Calculated properties

Crystal  Symmetry  Method  Result
Tl2CuNbS4  Fddd  r2SCAN+rVV10  electrons per atom (filled shells, S 3p) 4.5; band centre from the valence band top (filled shells, S 3p) -2.48 eV
monoclinic V₆Cr₂Ga  C2/m, No. 12  r2SCAN  electrons per atom (filled shells, V 3d) 3.9; band centre from the Fermi level (filled shells, V 3d) -1.55 eV; electrons per atom (filled shells, Cr 3d) 5.2; band centre from the Fermi level (filled shells, Cr 3d) -1.82 eV; electrons per atom (filled shells, Ga 4s) 1.2; band centre from the Fermi level (filled shells, Ga 4s) -7.30 eV
trigonal Cs₃Rb₂PuF₉  P3̄m1, No. 164  r2SCAN+U  electrons per atom (filled shells, Cs 5p) 5.9; band centre from the valence band top (filled shells, Cs 5p) -6.08 eV; electrons per atom (filled shells, Rb 4p) 6.0; band centre from the valence band top (filled shells, Rb 4p) -7.67 eV; electrons per atom (filled shells, Pu 6d) 1.2; band centre from the valence band top (filled shells, Pu 6d) -3.69 eV
TmAgHfS4  Imma  r2SCAN  electrons per atom (filled shells, Ag 4d) 9.8; band centre from the valence band top (filled shells, Ag 4d) -2.98 eV; electrons per atom (filled shells, Tm 5d) 1.8; electrons per atom (filled shells, Hf 5d) 2.5; electrons per atom (filled shells, S 3p) 4.7; band centre from the valence band top (filled shells, S 3p) -2.78 eV